DFT results

Crystal  Space group  Functional  Compression modulus [GPa]
Br1 C5 Cl2 I2 N1  P2_1/c  rVV10  14
Nd2NiO4  Cmce  r2SCAN+U  154
Ti3Rh3Ga2  R3m  r2SCAN  184
Ca-La-In compound Ca5LaIn6  Cmmm  r2SCAN  40
rubidium potassium mercury phosphide (Rb2K2HgP2)  R-3m  PBEsol  17
Ag2 Cu1 Se4 Te1  I-4  r2SCAN+rVV10  52
zinc tin oxide (ZnSn2O5)  Cmcm  r2SCAN  160
Ti-Zn-Sn compound Ti4ZnSn  C2/m  r2SCAN  114
Hf-V compound HfV3  Fm-3m  PBEsol  161
C22H24CuN4O4  P-1  r2SCAN+rVV10  13
mercury thallium tin bromide (HgTl2SnBr4)  C2/m  PET-MAD-S 1.6 (machine-learned potential)  16
niobium nickel silicide (Nb2NiSi2)  C2/m  r2SCAN  215
yttrium nickel boride (Y2Ni5B4)  C2/m  r2SCAN  168
cesium zinc iodide (Cs3ZnI5)  Pnma  r2SCAN+rVV10  12
yttrium molybdenum oxide (Y3MoO6)  R-3  r2SCAN+U  159
Ca8 N4 Se1  F-43m  r2SCAN  53